With SevenNet-0 (machine-learned potential), we obtain for SnPbSr2O6 (I4/m, no. 87) a unit-cell volume of 291.8 Å³ and a number of formula units Z of 2.

With PBEsol, we obtain for InScN2 (P-4m2, no. 115) a cell volume V (4 atoms) of 59.02 Å³ and a volume per atom of 14.75 Å³.

With PBEsol, we obtain for HfSi2O6 (C222, no. 21) a unit cell volume of 305.1 Å³ and a number of atoms in the cell of 18.

Calculations on AlAgTlF5 (Imm2, no. 44) with r2SCAN+rVV10 yield a volume of the conventional unit cell of 254.9 Å³ and a number of atoms in the cell of 16.